Calculated properties

r2SCAN+D3(BJ) predicts that V$_{5}$Al [Cmmm] has a formation energy per atom of -0.13 eV per atom.

r2SCAN+rVV10 gives Pb3GeSe8 [P2/m] a formation energy per atom of -0.14 eV per atom.

r2SCAN predicts that Ca2ScRh5B2 [P4/mbm] has a formation energy per atom of -0.67 eV per atom.

In the lab, Mo2S3 (P21/m) shows a formation enthalpy of -102 kcal/mol (298 K). r2SCAN gives molybdenum sesquisulfide [P2$_{1}$/m] a formation energy per atom of -0.82 eV per atom.

r2SCAN gives CoFeCaAs₂ [I4̄m2, #119] a formation energy per atom of -0.56 eV per atom.

r2SCAN+SOC gives Pb3HgS4 [P4/mmm] a formation energy per atom of -0.42 eV per atom.

r2SCAN predicts that Zr$_{6}$Tc$_{5}$Pt [Immm] has a formation energy per atom of -0.58 eV per atom.

PBEsol predicts that Pb$_{4}$STe$_{3}$ [R3m] has a formation energy per atom of -0.37 eV per atom.

r2SCAN+rVV10 gives Sc$_{2}$PbTe [R$\bar{3}$m] a formation energy per atom of -0.95 eV per atom.

r2SCAN+rVV10 predicts that NpSe$_{2}$S [P2$_{1}$/m] has a formation energy per atom of -1.33 eV per atom.

r2SCAN gives a disordered solid solution of V$_{1.75}$Ta$_{0.25}$O$_{5}$ [C2/c] a formation energy per atom of -2.50 eV per atom.

r2SCAN+rVV10 gives NaRh6Sb4 [P-6m2] a formation energy per atom of -0.48 eV per atom.

r2SCAN predicts that CaCuRhO$_{4}$ [Imma] has a formation energy per atom of -1.48 eV per atom.

r2SCAN gives ScMg2In4 [Cmmm] a formation energy per atom of -0.24 eV per atom.

r2SCAN+U gives NiCr5O9 [P-3] a formation energy per atom of -2.15 eV per atom.

r2SCAN predicts that Sc2Rh5InGe2 [P4/mbm] has a formation energy per atom of -0.82 eV per atom.

Experimentally, PdTe (P63/mmc) has a formation enthalpy of -39 kJ/mol, or -0.2 eV/atom (298 K). r2SCAN predicts that kotulskite (palladium monotelluride) has a formation energy per atom of -0.36 eV per atom.

r2SCAN gives Sc$_{4}$GaN$_{3}$ [P6$_{3}$/mmc] a formation energy per atom of -1.78 eV per atom.

PET-OMat-S (machine-learned potential) predicts that PtCu$_{2}$Al$_{4}$ [Cmmm] has a formation energy per atom of -0.46 eV per atom.

MS2 gives ScHf3C2Te2 [P-6m2] (remark: doubtful: it includes the strain energy of another functional's geometry) a formation energy per atom of -0.92 eV per atom.

r2SCAN gives lanthanum nickel carbide [Cc] a formation energy per atom of -0.33 eV per atom.

r2SCAN predicts that Mg$_{2}$InO$_{4}$ [Fd$\bar{3}$m] has a formation energy per atom of -2.13 eV per atom.

r2SCAN gives a random alloy of SrAg0.5Cu0.5As [P63/mmc] a formation energy per atom of -0.93 eV per atom.

N12 predicts that Pb$_{6}$SnO$_{8}$ [Fm$\bar{3}$m] has a formation energy per atom of -1.06 eV per atom.